Al2BP3 (space group I-4m2), -1% uniaxial strain along [100] | DFT-PBEsol | calculated smallest direct gap: 0.819 eV
HfZr2TiO8 (space group Pm), -2.25% biaxial strain in the (100) plane, other dimensions held | DFT-PBEsol | calculated smallest direct gap: 3.196 eV
zinc-blende SiGe, (110) surface plane, 15.9 Å film, hydrogen-capped | PBE0@PBE | calculated smallest direct gap: 2.217 eV
tetragonal BaO2 (space group I4/mmm), +1.5% shear strain between [110] and [001] | HSE06@PBE | calculated smallest direct gap: 3.952 eV